* CuAl2-type CuIn2 [I4/mcm]: HSE unit-cell volume (Z = 4) 239.2 Å³
* Ba3NF3 [P21/m]: r²SCAN unit-cell volume (14 atoms) 319.3 Å³
* tetragonal rutile stannic oxide: r²SCAN+D3(BJ) unit-cell volume (6 atoms) 72.02 Å³
* Co6VTa [P-6m2, no. 187]: GGA-PBEsol unit-cell volume 87.99 Å³, number of atoms in the cell 8, volume per atom 11.00 Å³
* SrAs2S6 [P-31m, no. 162]: PET-OMAD-S (machine-learned potential) unit-cell volume (Z = 1) 207.8 Å³
* Sr3MgFe2O9 [P3m1]: HSE unit-cell volume 169.3 Å³, number of atoms in the cell 15
* AlInSrTe4 [P4/nbm, no. 125]: r²SCAN unit-cell volume (14 atoms) 501.2 Å³, volume per atom 35.80 Å³
* Ga10Se13 [R3, no. 146]: r²SCAN+rVV10 unit-cell volume (hexagonal axes) 3758 Å³, number of formula units Z 6